Calculated properties

formula; space group; theory; result
monoclinic FeAl2I8; C2/m; r2SCAN+U+rVV10; conventional cell volume (22 atoms) 847.9 Å³
Li2WCl6; R-3; r2SCAN+U+rVV10; "unit cell volume (hexagonal axes, 27 atoms) 581.0 Å³; volume per atom 21.52 Å³"
hexagonal YNi2In; P6_3/mmc; DFT-r2SCAN; conventional cell volume (Z = 2) 140.9 Å³
cubic Rb2LiGaF6; Fm-3m; N12; unit cell volume (Z = 4) 540.5 Å³
tetragonal Ge; P4_32_12; DFT-PBE; unit cell volume (12 atoms) 258.6 Å³
Sr3NiRuO6; R-3c; PBE+U; "unit cell volume (hexagonal axes) 910.8 Å³; number of formula units Z 6; volume per atom 13.80 Å³"
tetragonal ZrVO4; I4_1md; r2SCAN+U; "cell volume V 272.4 Å³; number of atoms in the cell 24"
alpha-quartz SiO2; P3_221; MACE-MPA-0+D3(BJ) (machine-learned potential); "unit-cell volume 113.8 Å³; number of formula units Z 3"
orthorhombic ScTiCu2; Pmm2; DFT-PBEsol; "unit cell volume (Z = 1) 60.39 Å³; volume per atom 15.10 Å³"
orthorhombic SrMg2Pt; Cmcm; DFT-r2SCAN; "unit cell volume 398.4 Å³; number of atoms in the cell 16; volume per atom 24.90 Å³"
tetragonal Mn2Ni4InGa; P4/mmm; DFT-r2SCAN; "unit cell volume 102.5 Å³; number of formula units Z 1"
monoclinic CsRbIn2Br4; C2; optPBE-vdW; unit cell volume (16 atoms) 671.7 Å³
cubic Cs3Ga7Ge6As4; F-43m; r2SCAN+rVV10; unit cell volume (160 atoms) 3848 Å³
monoclinic BaNi3Se4; Pc; DFT-r2SCAN; unit cell volume (80 atoms) 1703 Å³
triclinic Cu3NiO5; P-1; DFT-HSE06; volume of the unit cell (Z = 2) 179.5 Å³
rhombohedral GeBiSbTe4; R3m; rev-vdW-DF2; "cell volume V (hexagonal axes, 21 atoms) 665.8 Å³; volume per atom 31.71 Å³"